| crystal | space group | functional | result |
|---|---|---|---|
| Y3Rh7Pt2 | R-3m | r²SCAN | interband contribution to ε2 at 3 eV 17; interband contribution to ε2 at 5 eV 7.4 |
| Rb2AuH | Cmcm | r²SCAN+rVV10 | elastic modulus c11 21.3 GPa; elastic modulus c12 8.9 GPa; elastic modulus c13 11.1 GPa; elastic modulus c22 30.8 GPa; elastic modulus c23 9.9 GPa; elastic modulus c33 25.5 GPa |